Zr2InC MAX phase in P63/mmc | r2SCAN+rVV10 | cell volume V (8 atoms) 145.9 Å³
Zn$_{2}$AgCu$_{2}$Ca in P-3m1 | HSE03 | cell volume V 107.8 Å³ | number of formula units Z 1
LaLuCo4 in F-43m | r2SCAN meta-GGA | cell volume V 374.2 Å³ | number of atoms in the cell 24
Bi$_{3}$NaO$_{4}$Cl$_{2}$ in Amm2 | HSE06+D3 | cell volume V 350.6 Å³ | number of atoms in the cell 20
U2O5 in C2/c | r2SCAN+U | cell volume V 450.8 Å³ | number of formula units Z 4
CuGePS in R3m | PET-MAD-S 1.6 (machine-learned potential) | cell volume V (hexagonal axes) 225.9 Å³ | number of atoms in the cell 12
HfZr2Si3O12 in P2 | SevenNet-0 (machine-learned potential) | cell volume V (18 atoms) 296.4 Å³
MoMnAs in P-43m | HSE06 hybrid DFT | cell volume V 179.3 Å³ | number of atoms in the cell 12